We ran r²SCAN+U on Ca2MnGeO6 [P21/c] and found that its electron mass parallel to the b-axis is 1.1 m_e, its electron effective mass m_e* at 4° from the (001) normal is 1.2 m_e and its electron effective mass at 4° from the a axis is 1.3 m_e.

When YZr2Fe [Immm] is calculated with r²SCAN, the electron occupation of the 4d subshell per yttrium atom is 2.2, the centre of gravity of the occupied Y 4d states with respect to the Fermi energy is -1.56 eV, the electron occupation of the 4d subshell per zirconium atom is 3.1, the centre of gravity of the occupied Zr 4d states with respect to the Fermi energy is -1.47 eV, the electron occupation of the 3d subshell per iron atom is 6.9 and the centre of gravity of the occupied Fe 3d states with respect to the Fermi energy is -1.70 eV.

When CeHCl5 [C2/c] is calculated with r²SCAN+rVV10, the convex hull distance ΔE_hull is 85 meV atom⁻¹, the cohesive energy per atom is 3.63 eV per atom and the density is 2.88 g/cm3.

When C20H12FeN8Pt [P-1] is calculated with r²SCAN+rVV10, the K/G is 2.00, the P-wave velocity V_P is 4.50 km s⁻¹, the transverse speed of sound is 2.46 km s⁻¹, the mean acoustic wave velocity is 2.75 km s⁻¹, the Θ_D is 370 K and the lower limit of lattice thermal conductivity is 1.1 W/m·K.

We ran r²SCAN on CaEu3Nb2O9 [P-3m1] and found that its electron effective mass m_n* (density of states) is 0.74 m_e, its conduction band effective density of states N_c at room temperature is 1.6e+19 per cm³, its CB1–CB2 separation within the CBM spin channel is 0.04 eV, its spin splitting between the conduction band edges is 0.11 eV, its effective hole mass for density of states calculations is 32 m_e and its hole effective density of states (Nv) at room temperature is 4.6e+21 per cm³.

When Na2LaBiTe4 [P2/m] is calculated with HSE06 (remark: doubtful), the m_e* is 0.24 m_e.

We ran HSE06+BSE on Rb2ScAgCl6 [Fm-3m] and found that its binding energy of the first direct exciton is 1.140 eV, its E_X (lowest bright state) is 3.894 eV and its n(589 nm) with excitonic effects is 1.872.

We ran r²SCAN+SOC on conduction-band electrons in BaSi2O2N2 [Pbcn] and found that its thermopower at 900 K for a doping level of 1e+18 cm⁻³ is -628 μV/K, its thermopower at 900 K for a doping level of 1e+19 cm⁻³ is -430 μV/K, its thermopower at 900 K for a doping level of 1e+20 cm⁻³ is -232 μV/K and its thermopower at 900 K for a doping level of 1e+21 cm⁻³ is -56 μV/K.

We ran r²SCAN on CaCoGa5 [P4/mmm] and found that its interband ε_2 at 3 eV is 17 and its interband ε_2 at 5 eV is 5.7.

When NCl [Fm-3m] is calculated with rev-vdW-DF2, the electronic density of states near the Fermi level (within about 0.2 eV) is 0.562 states/eV per atom, the ⟨v_F⟩ is 11.37 10⁵ m/s and the total energy with respect to the P-1 structure is 2249 meV atom⁻¹.

We ran HSE06 on O-site Cl (4-fold site) in BaTiAs2O8 [P-3] (1 out of 24) (remark: doubtful: it includes the strain energy of another functional's geometry) and found that its ΔE_sub is 2.26 eV.

We ran PET-OMAD-S (machine-learned potential) on WZrSiGe [Pmm2] and found that its lowest Γ-point phonon frequency excluding acoustic modes (imaginary reported as negative) is 40.10 cm-1.

When Tl2PuO2Cl4 [C2/m] is calculated with r²SCAN+U, the main component V_zz of the EFG tensor at Tl is -2.01 ×10²¹ V/m², the electric field gradient asymmetry η at the thallium nucleus is 0.80, the main component V_zz of the EFG tensor at O is 2.51 ×10²¹ V/m², the electric field gradient asymmetry η at the oxygen nucleus is 0.03, the O quadrupolar coupling magnitude is 1.55 MHz and the highest zero-field quadrupole resonance frequency of the O nuclei is 0.466 MHz.

When cubic ZnSe2 (100) grown on tetragonal NiF2 (110) is calculated with r²SCAN+rVV10, the work of separation per unit area is 0.660 J m-2, the shortest interatomic distance across the interface is 2.21 Å and the interface dipole (ID) is -1.26 eV.

When NbW2Mo3Co7 [R3m] is calculated with PBEsol+DMFT, the largest local d moment surviving at long times in the paramagnet is 0.499 μ_B, the largest unscreened (instantaneous) d-shell local moment is 1.792 μ_B and the m*/m_band is 1.401.

When CoIn2TiO6 [R3] is calculated with r²SCAN (remark: doubtful: the result may have an error that comes from the set-up or the analysis), the m_e* is 0.46 m_e.

When Ba2Cu2Zn3 [C2/m] is calculated with r²SCAN, the bulk modulus is 46 GPa.

When K3SmGa3B12S12I [P6322] (at 300 K) is calculated with r²SCAN, the median mean free path of heat-carrying phonons is 3.4 nm, the median phonon group velocity (heat-carrying modes) is 1.6 km s⁻¹ and the τ_median of heat-conducting phonons is 2.2 ps.

We ran r²SCAN+rVV10 on C12H11BrO4 [P-1] and found that its m_e* is 3.20 m_e.

We ran r²SCAN+rVV10 on C10H16 [P-421c] and found that its G is 7.2 GPa, its E is 18.0 GPa, its Poisson ratio is 0.24, its density is 1.24 g/cm3, its incompressibility K is 11.8 GPa and its universal elastic anisotropy (A_U) is 0.81.

When La2ReO5 [I4/m] is calculated with r²SCAN+SOC (remark: The undoped crystal's own electrons and holes change the coefficient by 10 μV/K or more up to 10¹⁹ per cm³ at 900 K, and the second set's often at heavier doping and lower temperature too. Those values hang on the gap, and on giving electrons and holes the same relaxation time. r2SCAN usually makes a gap too narrow. HSE06 gives these bands a gap of 1.98 eV), the σ_a/τ (undoped, 600 K) is 5.8e-05 ×10¹⁸ per Ω m s, the σ_a/τ (undoped, 900 K) is 0.0029 ×10¹⁸ per Ω m s, the σ_c/τ (undoped, 600 K) is 0.00042 ×10¹⁸ per Ω m s and the σ_c/τ (undoped, 900 K) is 0.023 ×10¹⁸ per Ω m s.

We ran AMSET without the carriers' screening of phonons (r²SCAN's bands fitted to HSE06's, with spin-orbit coupling) on Mg2CdZn2Se5 [Imm2] and found that its fraction of electron scattering due to polar phonons in the pure crystal at 900 K is 96 %, its n-type power factor anisotropy at 900 K (AMSET, best-axis peak over worst-axis value at the same doping) is 1.1, its maximum n-type power factor along the best axis at 900 K (AMSET) is 4.5 μW/(cm K²), its electrical conductivity at an electron concentration of 10¹⁹ cm⁻³ and 900 K (AMSET) is 73 S/cm and its μ_n from AMSET at 900 K and 10¹⁹ electrons/cm³ is 46 cm² V⁻¹ s⁻¹.

We ran r²SCAN+rVV10 on BaZrBi2 [R-3m] and found that its density of states at the Fermi energy including spin-orbit interaction is 0.26 per eV per atom.

When RuOF2 [P21/c] is calculated with r²SCAN, the energy separation to the next valence band of the same spin is 0.00 eV.

We ran r²SCAN on YBiO4 [P21/c] and found that its heat of formation is -2.21 eV per atom.

When CrFe5Al4 [P4/mmm] is calculated with r²SCAN, the volume is 12.3 Å3/atom.

We ran r²SCAN+U on the (11-1) surface of Fe2(OH)3Cl [C2/m] (O2H2 termination above 2 Fe, from the bulk band edges) and found that its surface ionization potential (IP) is 4.89 eV.

We ran SevenNet-0 (machine-learned potential) on Ca2Al7GaO14 [P1] and found that its bulk modulus is 109 GPa.

We ran r²SCAN on SrAg2In2 [C2/m] and found that its first-neighbor distance r(Ag–In) is 2.78 Å and its first-neighbor distance r(Sr–Ag) is 3.41 Å.

When quartz-type BPO4 [P3121] is calculated with r²SCAN shifted to the HSE06 gap, the lowest photon energy with direct absorption coefficient α_dir ≥ 1 μm⁻¹ is 10.45 eV, the computed energy difference ΔE (absorption onset minus band gap) is 1.10 eV, the lowest photon energy with direct absorption coefficient α_dir ≥ 10 μm⁻¹ is 10.74 eV, the direct-transition absorption coefficient α(589 nm) is 0.00 per μm and the ideal PCE at 0.5 μm absorber thickness (direct transitions only) is 0.0 %.

When Na2Hg(CO3)2 [R-3] is calculated with r²SCAN, the elastic modulus c15 is -1.7 GPa.

When BaNiCuZn [R3m] is calculated with r²SCAN, the DOS at E_F is 0.51 per eV per atom.